compound & symmetry & functional & average in-plane hole effective mass (r2SCAN) [m0] \\
\hline
tetragonal BiOI & P4/nmm & derived from a calculation of effective masses (r2SCAN on HSE06+D3's structure, without spin-orbit coupling) & 0.60 \\
PbFCl-type calcium hydride bromide & - & derived from a calculation of effective masses (r2SCAN on HSE06+D3's structure, without spin-orbit coupling) & 2.27 \\
Br2Pb3Se2 & #166 & derived from a calculation of effective masses (r2SCAN on HSE06+D3's structure, without spin-orbit coupling) & 0.32 \\